Calculated properties

PbTi2SnO6 [Amm2]; DD-r²SCANH; calculated largest gap near EF 2.710 eV; calculated HOMO-LUMO gap 2.710 eV
Fe2BaF8 [No. 5]; SOGGA; calculated largest gap near EF 1.499 eV; calculated HOMO-LUMO gap 1.499 eV
InZnRbAs2 [No. 12], Ga incorporated on the Zn sublattice, 1-in-6 replacement; N12; calculated largest gap near EF 0.340 eV; calculated HOMO-LUMO gap 0.000 eV